DFT results

Crystal, Space group, System, Method, Remark, Result
SrCu6Sn2, P4/mmm, -, r2SCAN, -, DOS(EF) 0.30 per eV per atom
cubic BaSnO3 (110)/SiO2 (100) [I-42d] interface, -, -, r2SCAN+rVV10 with HSE06 band edges, -, valence-band edge of BaSnO3 above that of SiO2 1.66 eV; conduction-band edge of BaSnO3 above that of SiO2 -3.59 eV
Na5Dy4Si4O16F, I-4, -, r2SCAN shifted to the HSE06 gap, -, static refractive index n(0) 1.70; high-frequency dielectric constant ε∞ 2.87; n(589 nm) 1.71; birefringence Δn at long wavelengths 0.007; 589 nm birefringence 0.007; V-number 63
Ca2FeTaO6, P21/c, -, r2SCAN+U, -, rigidity modulus 95 GPa; Young's modulus of elasticity 242 GPa
Ba2SbTe5, I4mm, -, r2SCAN+rVV10, -, "CIE L* 66; a* coordinate in CIELAB color space 2; CIE 1976 b* coordinate 7; CIE 1976 a,b chroma 8"
BaZn2(PO4)2, P21/c, K on Ba's site, HSE06, further charges may be stable, (0/-) thermodynamic transition level above the valence band edge 0.70 eV; (0/-) thermodynamic transition level below the conduction band edge 5.42 eV
HgCd3Te4, P-43m, In substituting for Cd, r2SCAN+rVV10 with HSE06 band edges, -, (+/0) thermodynamic transition level below the conduction band edge 0.01 eV
Pb2InPuBr8, P2/m, -, r2SCAN+rVV10, -, E_hull 69 meV atom⁻¹; energy of cohesion 3.27 eV per atom; ρ_calc 5.35 g/cm^3; formation enthalpy with spin-orbit coupling -1.175 eV per atom
F-43m AlSb(110) on I-42d ZnSnSb2(110), -, -, r2SCAN+rVV10, -, ideal work of adhesion 1.39 J/m²; shortest interfacial contact distance 2.62 Å; potential step due to the interface dipole -0.02 eV
rock-salt barium telluride, -, "Sm substituting for Ba, in the growth environment that most promotes this defect", r2SCAN+rVV10 with HSE06 band edges, -, formation energy ΔEf with the Fermi level at the center of the bandgap -0.53 eV
Cu4ZrS4, I-42m, +1.6% biaxial strain in the (110) plane, r2SCAN, -, lowest Γ-point phonon frequency excluding acoustic modes (imaginary reported as negative) 52.81 cm^-1; ⟨ε∞⟩ 7.969; isotropically averaged refractive index n(λ → ∞) 2.823
Ti4GeSi7, I212121, -, r2SCAN, -, rigidity modulus 118 GPa; Young's modulus of elasticity 279 GPa
FePd9Sb2, P4/mmm, -, r2SCAN, -, worst-axis resistivity scaling figure of merit ρ0 × λ 27.8 ×10⁻¹⁶ Ω m²; degree of transport spin polarisation -11 %
Y5Rh2Pt2, Pnma, -, r2SCAN+rVV10, -, formation energy from the elements -0.99 eV per atom
Ba2Au3InGa4, P-4m2, -, r2SCAN, -, mean Bader effective charge QB of Ba 1.29 e; mean Bader effective charge QB of Au -1.08 e; mean Bader effective charge QB of In 0.05 e; mean Bader effective charge QB of Ga 0.15 e
AgMg2InS4, I-42m, "In-on-Mg antisite defect, in the growth environment that most promotes this defect", r2SCAN with HSE06 band edges, further charges may be stable, defect formation energy at the valence band maximum (q = +1) -1.42 eV; defect formation energy at the valence band maximum (q = -1) 4.10 eV
CaNiP2O7, P-1, -, r2SCAN+U, -, "RMS atomic displacement (Ca, a axis, 298 K) 0.109 Å; √⟨u_b²⟩ of Ca at 298 K 0.081 Å; √⟨u_c²⟩ of Ca at 298 K 0.115 Å; RMS atomic displacement (Ni, a axis, 298 K) 0.071 Å; √⟨u_b²⟩ of Ni at 298 K 0.078 Å; √⟨u_c²⟩ of Ni at 298 K 0.076 Å"
BaPd3Sn, Imma, -, r2SCAN, -, main component Vzz of the EFG tensor at Ba 3.38 ×10²¹ V/m²; electric field gradient asymmetry η at the barium nucleus 0.10; magnitude of CQ(Ba) 19.3 MHz; highest zero-field quadrupole resonance frequency of the Ba nuclei 9.66 MHz; main component Vzz of the EFG tensor at Sn -18.3 ×10²¹ V/m²; electric field gradient asymmetry η at the tin nucleus 0.20
CaTiTeO6, P-31c, T = 600 K, r2SCAN, -, a-axis lattice thermal conductivity 4.2 W/m-K; phonon thermal conductivity along b 4.2 W/m-K; κL along c 2.2 W/m-K
titanium orthosilicate (TiSiO4), F-43m, -, r2SCAN, signs depend on the cell's orientation, electro-optic coefficient r41 -4.63 pm/V
LiCu3, Pm-3m, same cell size and shape as AuCu3, PBEsol, -, "ν_VRH 0.294; speed of sound (longitudinal, polycrystalline) 3.910 km/s; shear sound speed (polycrystalline) 2.113 km/s; elastic-constant Debye temperature TD 298.7 K"
CsGeB3O7, Pna21, -, r2SCAN, -, a-axis electron effective mass 0.50 m_e; electron effective mass along b 0.62 m_e; me*[001] 0.67 m_e
Ga2NpF6, P-3m1, -, HSE06, -, calculated Eg^dir 1.84 eV
Sc2FeSi2, C2/m, "(20-1) facet, terminated by Sc over ScSi", r2SCAN, -, work function φ 3.12 eV